Computed values

film of TiN(100) on IrO2(110) by r2SCAN+rVV10 → W_sep 2.54 J/m2, shortest distance across the interface 1.89 Å, ΔΦ (TiN relative to IrO2) -3.23 eV
film of Al(100) on BeTe(100), lattice match 2 by r2SCAN+rVV10 (remark: this method failed a lab check: work of separation) → W_sep 0.990 J/m2
film of TaN(10-11) (P-6m2) on GeS(100) by r2SCAN+rVV10 (remark: this method failed a lab check: work of separation) → W_sep 2.70 J/m2
film of ScNbO4(110) on GaSb(110) by r2SCAN+rVV10 → W_sep 0.455 J/m2, shortest distance across the interface 1.89 Å, interface dipole potential step ΔV -0.798 eV
film of SiB3(010) on NdOCl(001) by r2SCAN+rVV10 → W_sep 0.363 J/m2, shortest distance across the interface 2.35 Å, interface dipole potential step ΔV 0.314 eV
film of BeO(10-10) on MgO(100) by r2SCAN+rVV10 → W_sep 0.757 J/m2, shortest distance across the interface 1.69 Å, interface dipole potential step ΔV 0.999 eV
film of Ir(111) on ZrC(100) by r2SCAN+rVV10 → W_sep 3.69 J/m2, shortest distance across the interface 2.10 Å, ΔΦ (Ir relative to ZrC) 1.48 eV
film of MoSi2(110) on Ru(0001), lattice match 2 by r2SCAN+rVV10 → W_sep 5.33 J/m2, shortest distance across the interface 2.36 Å, ΔΦ (MoSi2 relative to Ru) -0.912 eV
film of Ca3V2O8(201) on CuGaSe2(103) by r2SCAN+rVV10 → W_sep 0.943 J/m2, shortest distance across the interface 1.93 Å, interface dipole potential step ΔV -1.78 eV
film of NbAu2(10-11) on CaO(100) by r2SCAN+rVV10 (remark: this method failed a lab check: work of separation) → W_sep 1.06 J/m2
film of NbO(100) on MgF2(100) by r2SCAN+rVV10 (remark: this method failed a lab check: work of separation) → W_sep 1.14 J/m2
film of NbGa3(101) on La2SiO5(10-1) by r2SCAN+rVV10 (remark: this method failed a lab check: work of separation) → W_sep 1.25 J/m2
Im-3m W(111) on Fm-3m Cu(111) by r2SCAN+rVV10 → W_sep 3.80 J/m2, shortest distance across the interface 2.39 Å, ΔΦ (W relative to Cu) -0.646 eV
film of Ta2Se(001) on Fe(110) by r2SCAN+rVV10 → W_sep 1.61 J/m2, shortest distance across the interface 2.40 Å, ΔΦ (Ta2Se relative to Fe) -1.21 eV
film of BaF2(111) on Ag3PS4(010) by r2SCAN+rVV10 → W_sep 0.293 J/m2, shortest distance across the interface 2.43 Å, interface dipole potential step ΔV -0.457 eV
Fm-3m AgCl(100) on F-43m InP(100) by r2SCAN+rVV10 → W_sep 0.853 J/m2, shortest distance across the interface 2.36 Å, interface dipole potential step ΔV 0.678 eV